## InSCl [R-3m]
r2SCAN meta-GGA results
effective mass of electrons: 0.57 m0

## monoclinic YSiF<sub>7</sub> [P2<sub>1</sub>]
r2SCAN meta-GGA results
volume per atom: 12.3 A^3/atom

## monoclinic magnesium tungsten oxide (MgWO<sub>4</sub>) [P2/c]
r2SCAN+rVV10 results
formation enthalpy: -2.63 eV/atom
measured: formation enthalpy -366.3 kcal/mol (298 K)

## NaLi2Ba3F9 [P63/mmc], compare: mixture
DFT (PBE) results
equilibrium volume V<sub>0</sub> (GGA-PBE): 13.96 A^3/atom
ΔE<sub>f</sub> (PBE): -3.414 eV/atom

## AgAsS2 [P21/c]
DFT (PBE) results
formation enthalpy: -0.09 eV/atom

## tetragonal ZnMgO<sub>2</sub> [P4/mmm], shear strain of +3% between the [001] and [100] directions
DFT (PBEsol) results
effective mass of electrons: 0.24 m0

## tetragonal AlB<sub>2</sub>P<sub>2</sub>As [I-4m2]
DFT-LDA results
remark: doubtful
effective mass of electrons: 0.37 m0

## L12 titanium trialuminide
EAM (force field) results
volume per atom: 16.6 A^3/atom